PET-MAD-S 1.6 (machine-learned potential) predicts that Pd6TiZr2Hf3 (Cmm2) has a unit cell volume (24 atoms) of 433.9 Å³.